Simulation summary

| crystal | space group | functional | remark | total magnetic moment per atom [μB per atom] |
|---|---|---|---|---|
| ReO₂I₂ | I4/mmm, tetragonal | PBE | - | 0.00 |
| CrNiRh | Imma, orthorhombic | r²SCAN | - | 0.00 |
| NaAlTe2 | I4/mcm | HSEsol | - | 0.00 |
| HgSnBiSb | P-3m1, trigonal | r²SCAN | - | 0.00 |
| cesium zirconate | Cmcm, orthorhombic | r2SCAN0 | - | 0.00 |
| Sc₄Ge₂C | I4/mmm, tetragonal | r²SCAN | - | 0.00 |
| Ba3HgHf4O12 | I4/mmm | HSE06 | - | 0.00 |
| Hf3Ir3Ge2Sb | P-62m | r²SCAN | - | 0.00 |
| Sr₂TiNbO₅S | P4mm, tetragonal | r²SCAN | the magnetic order is undecided | 0.00 |
| CaPt₂Ga₇ | I4/mmm, tetragonal | r²SCAN | - | 0.00 |
| SrZnAl | Pnma, orthorhombic | r²SCAN | - | 0.00 |
| HP-rubidium triborate | - | r2SCAN+rVV10 | - | 0.00 |
| BaHSeI | P63mc | r2SCAN+rVV10 | - | 0.00 |
| Rb₂ZnTiO₄ | I-4, tetragonal | r²SCAN | - | 0.00 |
| Sc₃FeC₄ | Immm, orthorhombic | PBE | - | 0.00 |
| Gd2O2IBr | P4mm | r2SCAN+rVV10 | - | 0.00 |
| RbCuMgS₂ | I-4m2, tetragonal | r²SCAN | - | 0.00 |
| LiCaAl(OH)₆ | R3, rhombohedral | r2SCAN+rVV10 | - | 0.00 |
| Ti₃In₂N₂ | P-3m1, trigonal | r²SCAN | the magnetic order is undecided | 0.05 |
| LiScBi | P4/nmm | r2SCAN+rVV10 | the magnetic order is undecided | 0.31 |
| Li2Ca4Si2O | I4/mmm | r²SCAN | - | 0.00 |
| matlockite-type lead fluorobromide | - | r²SCAN | - | 0.00 |
| Tl₂BaIn₂I₆ | I4/mmm, tetragonal | r2SCAN+rVV10 | - | 0.00 |
| PaSi₃ | Pm-3m, cubic | r²SCAN | - | 0.00 |